Simulation summary

* Co2 Fe1 Pt3 [Cmmm, orthorhombic]: r2SCAN unit cell volume 163.1 Å³, number of atoms in the cell 12
* In1 La2 O6 Ti1 [P4/mmm, tetragonal]: SevenNet-0 (machine-learned potential) unit-cell volume (Z = 1) 135.5 Å³, volume per atom 13.55 Å³
* Au4 Dy1 In1 [F-43m, cubic]: PBE unit cell volume (24 atoms) 496.6 Å³
* Bi2 P2 Pt7 Zn1 [I4/mmm, tetragonal]: r2SCAN unit-cell volume 448.1 Å³, number of formula units Z 2
* Ga2Se2S [P1]: PBE cell volume (Z = 2) 249.4 Å³, volume per atom 24.94 Å³
* Al3 As2 Sb1 [P-3m1, trigonal]: PET-OMat-S (machine-learned potential) volume of the unit cell (Z = 1) 122.4 Å³, volume per atom 20.41 Å³
* Ta8Ga2AlGeC4 [Imm2]: PBEsol unit cell volume (32 atoms) 448.5 Å³, volume per atom 14.02 Å³
* Au1 Ti6 Zn1 [Pm-3, cubic]: r2SCAN unit cell volume (8 atoms) 130.3 Å³